First-principles data

Cu2SiSeS2 (Imm2, #44) / DFT-r2SCAN / total spin moment 0.00 μB per formula unit